According to M11-L, NaLiHgF₆ in P312, No. 149 has a mean density of states in a window of roughly ±0.2 eV centred on E_F of 1.115 states/eV per atom. According to rMS-RPBEl, the (100) surface of Ca2Ag3In2 in C2/m (10.2 Å film) has a mean density of states in a window of roughly ±0.2 eV centred on E_F of 0.590 states/eV per atom.